Q: What does PBEsol give for W2N (space group P63/mmc) (+1.6% biaxial strain in the (0001) plane, other dimensions held)?
A: The wavenumber of the lowest-lying optical phonon at the Brillouin zone centre (negative if imaginary) is 39.06 1/cm.